Calculated properties

1. Al3GaBP5 [No. 8]: r2SCAN meta-GGA volume of the conventional unit cell (Z = 2) 370.0 Å³, volume per atom 18.50 Å³
2. Ta6W5Al [No. 71]: r2SCAN+rVV10 unit cell volume 400.2 Å³, number of atoms in the cell 24
3. In3BP4 [No. 44]: PET-MAD-S 1.6 (machine-learned potential) unit cell volume (Z = 2) 365.0 Å³
4. La2ZnTiO6 [R-3]: MACE-MPA-0 (machine-learned potential) conventional cell volume (hexagonal axes, Z = 3) 378.0 Å³
5. KGeTaO5 [No. 52]: r2SCAN meta-GGA unit cell volume 988.2 Å³, number of atoms in the cell 64, volume per atom 15.44 Å³
6. Fe2Nb5VSe20 [No. 6]: r2SCAN+rVV10 unit-cell volume 610.4 Å³, number of atoms in the cell 28, volume per atom 21.80 Å³
7. In2Ga2N3Sb [Pm]: DFT-LDA volume of the unit cell (Z = 1) 133.0 Å³
8. ordered ZnSe0.5Te0.5 [No. 166]: DFT (PBEsol) conventional cell volume (hexagonal axes, 24 atoms) 490.7 Å³
9. arsenic trisulfide [No. 12]: r2SCAN+D3(BJ) unit cell volume 432.5 Å³, number of formula units Z 4
10. cesium strontium iodide [No. 63]: DFT (PBE) conventional cell volume (20 atoms) 1003 Å³
11. LiPt6Sb [No. 225]: r2SCAN meta-GGA cell volume 494.7 Å³, number of formula units Z 4
12. Zr10AlGaSn6 [P-31m]: PET-MAD-S 1.6 (machine-learned potential) unit cell volume 386.9 Å³, number of formula units Z 1